As measured, Nb0.7Ta0.3 is found to have a Sommerfeld coefficient of 6.8 mJ/(mol K²). As measured, Ce7Rh3 (from above the ordering temperature) is found to have a Sommerfeld coefficient of 1120 mJ/(mol K²).